DFT results

When Ba2PtPdGa6 (No. 166) is calculated with PBEsol, the volume of the unit cell (hexagonal axes, 30 atoms) is 659.3 Å³ and the volume per atom is 21.98 Å³.

We ran PBEsol on Ag6ZnSn (No. 25) and found that its conventional cell volume (8 atoms) is 136.5 Å³.

When Cu2GaAlTe2Se2 (No. 5) is calculated with HSE06, the volume of the unit cell (16 atoms) is 397.0 Å³ and the volume per atom is 24.81 Å³.

When NbBTe (R-3m) is calculated with r2SCAN+D3(BJ), the conventional cell volume (hexagonal axes, 18 atoms) is 302.4 Å³.

When AlGa3O6 (Cm) is calculated with PBEsol, the unit cell volume is 204.7 Å³, the number of atoms in the cell is 20 and the volume per atom is 10.23 Å³.

When K2TiSi3O9 (R3) is calculated with r2SCAN, the unit cell volume (hexagonal axes) is 1292 Å³, the number of atoms in the cell is 90 and the volume per atom is 14.36 Å³.

When W2N3 (No. 166) is calculated with r2SCAN+rVV10, the unit cell volume (hexagonal axes) is 163.4 Å³ and the number of atoms in the cell is 15.

We ran PBEsol on ScNbO4 (No. 115) and found that its unit cell volume is 62.17 Å³ and its number of atoms in the cell is 6.

When Sc3TaC2N2 (No. 166) is calculated with r2SCAN, the unit-cell volume (hexagonal axes) is 277.0 Å³ and the number of formula units Z is 3.

When Mo3Ag (No. 221) is calculated with PBEsol, the volume of the unit cell is 61.52 Å³ and the number of atoms in the cell is 4.

When Ti6N (P-31m) is calculated with MS0, the unit cell volume is 108.2 Å³, the number of formula units Z is 1 and the volume per atom is 15.45 Å³.

When CuInSn (Amm2) is calculated with PET-OMat-S (machine-learned potential), the unit cell volume is 129.4 Å³, the number of atoms in the cell is 6 and the volume per atom is 21.57 Å³.

When Ga2SnSiS6 (P1) is calculated with r2SCAN+rVV10, the volume of the conventional unit cell (10 atoms) is 230.5 Å³.

When Cs2SbOF5 (No. 107) is calculated with SevenNet-l3i5 (machine-learned potential), the unit cell volume (18 atoms) is 418.5 Å³ and the volume per atom is 23.25 Å³.

When ScPO4 (No. 63) is calculated with r2SCAN, the unit cell volume is 283.3 Å³ and the number of formula units Z is 4.

When Cd4Mg3S2Se5 (No. 160) is calculated with PBEsol, the unit cell volume (hexagonal axes, 42 atoms) is 869.4 Å³.

When HfNbC2 (R3m) is calculated with TM, the unit cell volume (hexagonal axes, Z = 3) is 143.4 Å³ and the volume per atom is 11.95 Å³.

We ran optB86b-vdW on (NH4)3PbBiGe2Te4F4 (No. 160) and found that its unit cell volume (hexagonal axes) is 1301 Å³ and its number of formula units Z is 3.

When Zr3B4 (Immm) is calculated with PET-OMAD-S (machine-learned potential), the unit cell volume (14 atoms) is 165.1 Å³ and the volume per atom is 11.80 Å³.

We ran r2SCAN+SOC on TaAlSi (No. 43) and found that its cell volume is 368.0 Å³ and its number of formula units Z is 8.

When Mg3PCl3 (No. 221) is calculated with PBEsol, the unit cell volume (Z = 1) is 139.6 Å³ and the volume per atom is 19.94 Å³.

When MgSc2Sn (P4/mmm) is calculated with r2SCAN, the cell volume V (4 atoms) is 88.82 Å³.

When fluorite-type SrCl2 (Fm-3m) is calculated with revPBE, the cell volume V (12 atoms) is 365.0 Å³.

We ran PET-OMAD-S (machine-learned potential) on Pd3AsSe (No. 12) and found that its volume of the unit cell is 350.3 Å³, its number of atoms in the cell is 20 and its volume per atom is 17.52 Å³.

We ran r2SCAN on K2PdSe2 (No. 71) and found that its unit-cell volume is 270.6 Å³ and its number of formula units Z is 2.

When TaPd5P (P4/mmm) is calculated with r2SCAN, the unit-cell volume (7 atoms) is 106.8 Å³ and the volume per atom is 15.26 Å³.

When MgAl2NbO6 (No. 155) is calculated with PBEsol, the cell volume (hexagonal axes) is 280.9 Å³ and the number of formula units Z is 3.

When In3Ga2Al2As7 (No. 119) is calculated with vdW-DF3-opt1, the cell volume (28 atoms) is 706.8 Å³.

We ran PBEsol on PbHg3S2Se2 (Fmm2) and found that its volume of the conventional unit cell is 935.0 Å³ and its number of atoms in the cell is 32.

When Ga5AlP6 (No. 8) is calculated with PET-MAD-S 1.6+D3(BJ) (machine-learned potential), the conventional cell volume (24 atoms) is 479.5 Å³.

When Cs2MoCl4 (No. 123) is calculated with HSEsol, the cell volume V is 506.9 Å³ and the number of atoms in the cell is 14.

We ran r2SCAN on CoAs2O6 (No. 162) (remark: not the ground state) and found that its volume of the unit cell (9 atoms) is 88.84 Å³.